First-principles data

Compound	Space group	System	Method	Remark	Result
PdInBi3	C2/m	-	r2SCAN+rVV10	-	Bader partial charge averaged over Pd sites -0.63 e; Bader partial charge averaged over In sites 0.35 e; Bader partial charge averaged over Bi sites 0.09 e
orthorhombic Sr3ScAs3	Pnma, orthorhombic	-	r2SCAN+rVV10	-	electron effective mass along [010] 1.0 m₀; m_e* along c 1.4 m₀; effective mass of electrons along the crystallographic a axis 1.9 m₀
rhombohedral CsK2Cu3As2	R-3m, rhombohedral	-	r2SCAN+rVV10	-	compression modulus 29 GPa
monoclinic Ca2Pt2AlSn3	Cm, monoclinic	-	r2SCAN meta-GGA	-	CIELAB lightness L* 77; color coordinate a* 2; yellowness (b*) -1; C* (CIELAB color) 2
NaSr2RuO6	P21/c	-	HSE06 hybrid DFT	doubtful	calculated max. energy gap near E_F 1.049 eV
tetragonal Sr2Pd4Ga3Sn	P-4m2, tetragonal	-	r2SCAN meta-GGA	-	single-crystal elastic constant C11 122 GPa; single-crystal elastic constant C12 55.1 GPa; single-crystal elastic constant C13 76.2 GPa; single-crystal elastic constant C33 111 GPa; single-crystal elastic constant C44 30.4 GPa; single-crystal elastic constant C66 14.9 GPa
orthorhombic-II HfO2	-	missing O atom, 4c site (0.48, 0.25, 0.84)	r2SCAN with HSE06 band edges	further charges may be stable	emission FWHM at room temperature for hole capture in charge state +1 0.63 eV
Li2TiF6	P-31m	-	optB86b-vdW	-	harmonic mean of the directional hole effective masses 2.176 m₀
rhombohedral In4AlN2P3	R3m, rhombohedral	-	SevenNet-l3i5 (machine-learned potential)	-	formation enthalpy -0.1 eV per atom
triclinic ZnGaAlTe2Se2	P1, triclinic	electrons in the conduction band	HSE06 + SOC	-	maximum PF/τ at room temperature with a Seebeck coefficient of at least 100 μV/K in magnitude 5.4 ×10¹⁰ W/(m K² s)
rhombohedral Mn3Cr9S16	R3m, rhombohedral	-	r2SCAN meta-GGA	-	orbital-resolved DOS at E_F for Mn 3d (eV⁻¹ per Mn atom) 0.039; orbital-resolved DOS at E_F for Cr 3d (eV⁻¹ per Cr atom) 0.24; orbital-resolved DOS at E_F for S 3p (eV⁻¹ per S atom) 0.079
rhombohedral Ag3BiS3	R3c, rhombohedral	mobile holes (h⁺)	HSE06 + SOC	-	Seebeck coefficient S at T = 900 K and doping concentration 1e+18 cm⁻³ 548 μV/K; Seebeck coefficient S at T = 900 K and doping concentration 1e+19 cm⁻³ 353 μV/K; Seebeck coefficient S at T = 900 K and doping concentration 1e+20 cm⁻³ 169 μV/K
monoclinic Fe3Ni7	C2/m, monoclinic	-	r2SCAN meta-GGA	metallic, and in good metals electrons carry most of the heat	bulk-to-shear modulus ratio 2.14; P-wave velocity V_P 6.17 km/s; transverse elastic wave velocity v_t 3.31 km/s; average sound speed v_avg 3.70 km/s; θ_Debye 496 K; minimum lattice thermal conductivity 1.4 W/(m K)
rhombohedral CsUI6	R-3, rhombohedral	-	r2SCAN+U	-	Bader partial charge averaged over Cs sites 0.87 e; Bader partial charge averaged over U sites 2.02 e; Bader partial charge averaged over I sites -0.48 e
rhombohedral Be3ZnS3Te	R3m, rhombohedral	-	DFT (PBEsol)	-	lowest zone-center optical phonon frequency (negative if imaginary) 107.8 cm⁻¹; mean high-frequency relative permittivity 6.274; directionally averaged long-wavelength refractive index 2.505
monoclinic La3Ir2Sn4	C2/m, monoclinic	-	r2SCAN meta-GGA	-	ε_2^inter(3 eV) 13; ε_2^inter(5 eV) 9.3